With r2SCAN, we obtain for V4Mn5Os [Cmmm] (remark: doubtful) a ρ_calc of 8.015 g/cm³, an average distance from each atom to its closest neighbor of 2.568 Å, a unit cell dimension a of 4.307 Å, a cell length b of 14.94 Å, a lattice parameter c of 4.306 Å and an avg. distance from Mn to its 8 NNs of 2.646 Å.
Calculations on amorphous Zr57Si35Al8 with r2SCAN (remark: a learned potential made the glass) yield a volumetric mass density of 5.530 g/cm³ and a formation energy relative to the pure elements of -0.596 eV/atom.
Calculations on CaZnSi [Imma] with PBEsol yield a ρ_calc of 4.087 g/cm³, an average distance from each atom to its closest neighbor of 2.799 Å, a unit cell dimension a of 5.221 Å, a cell length b of 5.479 Å, a lattice parameter c of 7.586 Å and a mean distance between the zinc site and the 6 closest atoms of 2.656 Å.
With r2SCAN+rVV10, we obtain for C12H16AgClN4O6 [P-42_1c] a ρ_calc of 1.79 g/cm³.
Calculations on SrCO3 [P6_3/mmc] with r2SCAN yield a ρ_calc of 2.85 g/cm³, an energy relative to competing phases of 156 meV/atom and a cohesive energy of the solid of 5.89 eV/atom. Measurements on SrCO3 (Pnma) find a density of 3.7 g/cm³ (288 to 298 K).
With r2SCAN+rVV10, we obtain for amorphous aluminum zirconium oxide (Zr/(Al+Zr) = 0.08) (remark: a learned potential made the glass) a density d of 3.44 g/cm³.
With r2SCAN+rVV10, we obtain for amorphous niobium titanium oxide (Ti/(Nb+Ti) = 0.24) (remark: a learned potential made the glass) a density d of 4.25 g/cm³.
Calculations on RhGa4Al [I4/mcm] with r2SCAN yield a ρ_calc of 6.886 g/cm³, an average distance from each atom to its closest neighbor of 2.572 Å, a unit cell dimension a of 6.389 Å, a lattice parameter c of 9.659 Å and an avg. distance from Rh to its 10 NNs of 2.604 Å.